Computed values

At the r2SCAN meta-GGA level, InBPSb (space group P222₁) shows a cell volume V of 171.0 Å³ and a number of formula units Z of 2. According to r2SCAN meta-GGA, CaLa2Po4 (space group P2/m) has a unit-cell volume (7 atoms) of 286.2 Å³.